First-principles data

We ran r2SCAN meta-GGA on the C-type scandium sesquioxide(111) surface (terminated by 3 O, with 3 O and 3 O beneath) and found that its occupied surface-state energy relative to the VBM is 0.37 eV and its isotropic surface stress f (tensile positive) is 1.5 N/m.

When the (110) surface of Ho2ZnS4 (Pnma) (ending in 2 S over ZnS2) is calculated with r2SCAN meta-GGA (remark: 4f levels left out), the occupied surface-state energy relative to the VBM is 0.38 eV and the isotropic surface stress f (tensile positive) is 0.5 N/m.

When the (011) surface of anhydrous magnesium perchlorate (Mg(ClO4)2) (P21/c) (O-terminated, with half a layer of O, Cl and 2 O beneath) is calculated with r2SCAN meta-GGA, the occupied surface-state energy relative to the VBM is 1.18 eV and the isotropic surface stress f (tensile positive) is 0.2 N/m.